Al2GeTe (I-42d) by HSE06 + spin-orbit coupling => intrinsic Seebeck coefficient at 900 K with DOS scattering -52 μV/K
SrMg2Sb2 (P-3m1) by r2SCAN + spin-orbit coupling (remark: The undoped crystal's own electrons and holes change the coefficient by 10 μV/K or more up to 10¹⁸ per cm³ at 900 K, and the second set's often at heavier doping and lower temperature too. Those values hang on the gap, and on giving electrons and holes the same relaxation time. r2SCAN usually makes a gap too narrow. HSE06 gives these bands a gap of 1.27 eV) => intrinsic Seebeck coefficient at 600 K with DOS scattering 226 μV/K, intrinsic Seebeck coefficient at 900 K with DOS scattering 111 μV/K
P-copper tungsten sulfide by r2SCAN + spin-orbit coupling => intrinsic Seebeck coefficient at 900 K with DOS scattering -217 μV/K